Formula, Space group, Case, Method, Remark, Result
Zr6PdZn, Pm-3, -, DFT (r2SCAN), -, "electrons per atom (filled shells, Zr 4d) 3.2; band centre from the Fermi level (filled shells, Zr 4d) -1.28 eV; electrons per atom (filled shells, Pd 4d) 9.1; band centre from the Fermi level (filled shells, Pd 4d) -3.38 eV; electrons per atom (filled shells, Zn 3d) 9.9; band centre from the Fermi level (filled shells, Zn 3d) -6.84 eV"
LaSF(001)/BaSrTi2O6(110) [perovskite (100)] heterojunction, -, -, r2SCAN+rVV10 with HSE06 band edges, -, valence offset (film less substrate) -0.0585 eV; conduction offset (film less substrate) -1.01 eV
Th2As2Se, P-3m1, -, LDA+SOC, -, elastic constant C44 40.93 GPa; Poisson's ratio (Hill average) 0.404; longitudinal speed of sound in a polycrystal 3.595 km/s; transverse speed of sound in a polycrystal 1.443 km/s; elastic Debye temperature 164.2 K
CrCo2Os, Cmcm, -, DFT (r2SCAN), -, mean Bader charge (Cr) 0.84 e; mean Bader charge (Co) -0.07 e; mean Bader charge (Os) -0.70 e
β-PbO, Pbcm, "(100) surface, ending in Pb over O", r2SCAN+rVV10, -, surface energy 0.19 J/m²
V5Cu4, I4/mmm, -, DFT (r2SCAN), -, largest atomic moment 1.44 μB; magnetisation 0.00 T; size of the spin polarisation at Fermi level 0.00 %; lead of parallel spins over the best other order -52.1 meV per magnetic atom
perovskite SrHfS3, Pnma, Nb on Hf's site, r2SCAN with HSE06 band edges, further charges may be stable, zero phonon line (hole capture at charge 0) 1.52 eV; relaxation energy (hole capture at charge 0) 0.31 eV; mean phonon energy (hole capture at charge 0) 39 meV; lower bound on the Huang Rhys factor (hole capture at charge 0) 8.1; classical barrier to nonradiative capture (hole capture at charge 0) 1.18 eV; emission peak if radiative (hole capture at charge 0) 1.21 eV
TlHSeO3, P-1, -, DFT (r2SCAN), -, mean Bader basin volume (Tl) 28.3 Å³; mean Bader basin volume (H) 1.5 Å³; mean Bader basin volume (Se) 15.5 Å³; mean Bader basin volume (O) 15.7 Å³
Ta2FePtSn2, I-42d, "tantalum monovacancy, defect formation energy minimized over growth conditions", r2SCAN with HSE06 band edges, -, formation energy with Fermi level in mid gap 2.08 eV
Cd(0001) on PbF2(111) (fluorite structure), -, -, r2SCAN+rVV10, this method failed a lab check: a work of adhesion's change between two substrates, work of separation 0.420 J/m²; work of adhesion (at most twice the metal's surface energy) 0.423 J/m²; contact angle 94.6 degrees
CdSn2Te3, I4/mmm, "(100) surface, 8.8 Å film", DFT (PBEsol), doubtful: the gap is so narrow that the bands may be crossed or inverted, computed band gap 0.04 eV
CuV4S8, F-43m, -, DFT (r2SCAN), -, site moments (Cu) -0.18 μB; site moments (V) 1.30 μB